Computed values

crystal	space group	theory	result
BaZnPbGa2	Imm2	HSE12s	volume of the conventional unit cell (Z = 2) 254.4 Å³
Tl2HgGeTe4	#121	r2SCAN+rVV10	volume of the conventional unit cell 505.0 Å³; number of formula units Z 2
FeNb2O6	#60	HSE06	volume of the conventional unit cell 413.3 Å³; number of atoms in the cell 36
orthorhombic gersdorffite (NiAsS)	-	PET-OMat-S (machine-learned potential)	volume of the conventional unit cell 185.0 Å³; number of atoms in the cell 12; volume per atom 15.41 Å³